DFT results

r2SCAN predicts that the (20-1) surface of Ba2Tc3O8 (No. 65) has a surface energy per unit area of 1.15 J/m^2.

r2SCAN gives the (010) surface of Chevrel-phase MgMo3Se4 (No. 2) a surface energy per unit area of 0.50 J/m^2.

r2SCAN gives the (100) surface of W3B2 (No. 127) (terminated by W over B) a surface energy per unit area of 3.29 J/m^2.

r²SCAN+rVV10 gives the (230) surface of Li2MgGeSe4 (Pmn21) a surface energy per unit area of 0.42 J/m^2.

r²SCAN+U gives the (111) surface of NaBaFe3O6 (Ia-3) (remark: may be polar) a surface energy per unit area of 0.75 J/m^2.

PET-OMat-S (machine-learned potential) predicts that the (100) surface of Au2Cu2Sn (No. 127) (13.8 Å film) has a surface energy per unit area of 0.89 J/m^2.

HSE06 gives the (001) surface of Au6CuIn2 (No. 136) (6.0 Å film) (remark: doubtful: it includes the strain energy of another functional's geometry) a surface energy per unit area of 0.97 J/m^2.

PBEsol predicts that the (010) surface of Zr3O2 (No. 38) has a surface energy per unit area of 2.01 J/m^2.

r²SCAN+U predicts that the (1-11) surface of MgFe(CO3)2 (No. 2) (terminated by 2 O over MgFeC2O2) has a surface energy per unit area of 0.58 J/m^2.

r2SCAN gives the (01-18) surface of ScSbTe3 (No. 160) a surface energy per unit area of 0.31 J/m^2.

r2SCAN predicts that the (110) surface of Rb3Ta(O2)4 (No. 121) (terminated by a half layer of Rb over O) has a surface energy per unit area of 0.39 J/m^2.

r2SCAN gives the (331) surface of MgCuP (No. 216) (remark: may be polar) a surface energy per unit area of 0.84 J/m^2.

r2SCAN gives the (110) surface of Cr2VBO6 (Pnma) a surface energy per unit area of 1.75 J/m^2.

optB88-vdW predicts that the (10-10) surface of ScAl2 (P63/mmc) (13.8 Å film) (remark: doubtful: it includes the strain energy of another functional's geometry) has a surface energy per unit area of 1.41 J/m^2.

r2SCAN gives the (10-13) surface of ZrTc2 (No. 194) a surface energy per unit area of 2.60 J/m^2.

r2SCAN predicts that the (110) surface of cubic CaTiO3 (No. 221) has a surface energy per unit area of 0.91 J/m^2.

r2SCAN predicts that the (13-41) surface of BeB2O4 (No. 148) has a surface energy per unit area of 1.50 J/m^2.

r2SCAN gives the (11-20) surface of Zn2AuAlS4 (No. 166) a surface energy per unit area of 0.48 J/m^2.

r2SCAN gives the (210) surface of ScNi4As2 (No. 136) (no spin) a surface energy per unit area of 1.59 J/m^2.

r²SCAN+rVV10 gives the (51-2) surface of NaSc3O5 (C2/m) a surface energy per unit area of 1.03 J/m^2.

r2SCAN predicts that the (011) surface of MgH2Se2O8 (No. 14) (terminated by O (out of HO) over a half layer of O, Se, H, H (out of HO) and 2 O) has a surface energy per unit area of 0.26 J/m^2.

r²SCAN+U gives the (10-1) surface of BiNiO(AsO4) (No. 2) a surface energy per unit area of 0.70 J/m^2.

r2SCAN predicts that the (101) surface of CuCd2InS4 (No. 121) (terminated by a half layer of Cu over S) has a surface energy per unit area of 0.52 J/m^2.

r2SCAN gives the (10-11) surface of AgInS2 (No. 166) (terminated by a half layer of Ag over S) a surface energy per unit area of 0.38 J/m^2.